Computed values

Compound & System & experimental value & Method & Remark & Result \\
\hline
Pt on Ga2AsSb(001) & - & - & r2SCAN with HSE06 band edges & this method failed a lab check: a barrier's change between two contacts on one III–V crystal; this method failed a lab check: a barrier's change between two nitrides or other such compounds on Si or Ge & electron barrier height 0.255 eV; hole barrier height 0.157 eV \\
Pm-3m SrMg(110) on F-43m InAs(110) & - & - & r2SCAN+rVV10 with HSE06 band edges & this method failed a lab check: a barrier's change between two metals on one substrate & electron barrier height -0.46 eV; hole barrier height 0.75 eV \\
TiN (100) [Fm-3m]/6H SiC (10-10) & - & - & r2SCAN+rVV10 with HSE06 band edges & this method failed a lab check: a barrier's change between two metals on one substrate & electron barrier height 1.46 eV; hole barrier height 1.45 eV \\
Ti$_{2}$AlN (0001) [P6$_{3}$/mmc]/SnO (001) [P4/nmm] & - & - & r2SCAN+rVV10 with HSE06 band edges & this method failed a lab check: a barrier's change between two metals on one substrate & electron barrier height -0.11 eV; hole barrier height 0.35 eV \\
TiN (100) [Fm-3m]/Li$_{3}$Sb (100) [Fm-3m] & - & - & r2SCAN+rVV10 with HSE06 band edges & this method failed a lab check: a barrier's change between two metals on one substrate & electron barrier height 0.840 eV; hole barrier height 0.189 eV \\
ScPd$_{3}$ (110) [Pm-3m]/SrF$_{2}$ (110) [Fm-3m] & - & - & r2SCAN+rVV10 with HSE06 band edges & this method failed a lab check: a barrier's change between two metals on one substrate & electron barrier height 1.95 eV; hole barrier height 7.13 eV \\
NiTe$_{2}$ (0001) [P-3m1]/MgBr$_{2}$ (0001) [P-3m1] & - & - & r2SCAN+rVV10 with HSE06 band edges & this method failed a lab check: a barrier's change between two metals on one substrate & electron barrier height 2.08 eV; hole barrier height 3.38 eV \\
RuO$_{2}$ (110) [P4$_{2}$/mnm]/Rb$_{2}$ZnCl$_{4}$ (010) [Pnma] & - & - & r2SCAN+rVV10 with HSE06 band edges & this method failed a lab check: a barrier's change between two metals on one substrate & electron barrier height 3.20 eV; hole barrier height 2.77 eV \\
interface between TiTe and β-Ga$_{2}$O$_{3}$ (100) & - & - & r2SCAN with HSE06 band edges & this method failed its lab check & electron barrier height -0.19 eV; hole barrier height 4.37 eV \\
Pt (111) bonded to KBr (001) & - & - & r2SCAN+rVV10 with HSE06 band edges & - & electron barrier height 3.03 eV \\
Pb (001) bonded to KCl (001) & - & - & r2SCAN+rVV10 with HSE06 band edges & - & electron barrier height 2.96 eV \\
Ge in place of Si at the interface of Y3Si5(0001) on Si(111) & 1.3×10¹⁴ per cm² & - & DFT-r2SCAN & an idealized interface; this method failed its lab check & electron injection barrier at the contact 0.09 eV; hole Schottky barrier height 0.69 eV \\
interface between HfZn$_{2}$ and ZnO (0001) & - & - & r2SCAN with HSE06 band edges & this method failed its lab check & electron barrier height -0.89 eV; hole barrier height 3.39 eV \\
Zr$_{3}$Te (110) [I-4]/SrTiO$_{3}$ (100) [Pm-3m] & - & - & r2SCAN+rVV10 with HSE06 band edges & this method failed a lab check: a barrier's change between two metals on one substrate & electron barrier height 0.07 eV; hole barrier height 3.27 eV \\
P63/mmc Ti(10-11) on Imma Zn2SnO4(101) [spinel (111)] & - & - & r2SCAN+rVV10 with HSE06 band edges & this method failed a lab check: a barrier's change between two metals on one substrate & electron barrier height -0.324 eV; hole barrier height 3.14 eV \\
ZrGe (001) [Pnma]/BaTe$_{2}$ (101) [I4/mcm] & - & - & r2SCAN+rVV10 with HSE06 band edges & this method failed a lab check: a barrier's change between two metals on one substrate & electron barrier height 1.27 eV; hole barrier height -0.19 eV \\
NiSi$_{2}$ (110) [Fm-3m]/In$_{4}$Sn$_{3}$O$_{12}$ (100) [P-1] & - & - & r2SCAN+rVV10 with HSE06 band edges & this method failed a lab check: a barrier's change between two metals on one substrate & electron barrier height -0.564 eV; hole barrier height 3.34 eV \\
P42/mnm IrO2(110) on Cmcm BaZnOS(010) & - & - & r2SCAN+rVV10 with HSE06 band edges & this method failed a lab check: a barrier's change between two metals on one substrate & electron barrier height 1.88 eV; hole barrier height 1.50 eV \\
YGe (001) [Cmcm]/Ca$_{3}$WO$_{6}$ (10-1) [P2$_{1}$/c] & - & - & r2SCAN+rVV10 with HSE06 band edges & this method failed a lab check: a barrier's change between two metals on one substrate & electron barrier height 0.313 eV; hole barrier height 4.31 eV \\
interface between PdSn and O-terminated diamond (110) & - & - & r2SCAN with HSE06 band edges & this method failed its lab check & electron barrier height 3.50 eV; hole barrier height 1.80 eV \\
NbTe$_{2}$ (10-1) [C2/m]/CaCd$_{2}$Sb$_{2}$ (10-11) [P-3m1] & - & - & r2SCAN+rVV10 with HSE06 band edges & this method failed a lab check: a barrier's change between two metals on one substrate & electron barrier height 0.91 eV; hole barrier height -0.33 eV \\
interface between Ni and Ge (001) & - & Ni on Ge: Schottky barrier for electrons = 0.49 eV (n-type) & r2SCAN with HSE06 band edges & - & electron barrier height 0.581 eV; hole barrier height 0.0718 eV \\
interface between Hf$_{3}$Si$_{2}$ and ZnTe (110) & - & - & r2SCAN with HSE06 band edges & this method failed a lab check: a barrier's change between two contacts on one III–V crystal; this method failed a lab check: a barrier's change between two nitrides or other such compounds on Si or Ge & electron barrier height 0.903 eV; hole barrier height 1.06 eV \\
Sn (100) bonded to LaInO$_{3}$ (100) & - & - & r2SCAN+rVV10 with HSE06 band edges & - & electron barrier height 1.35 eV \\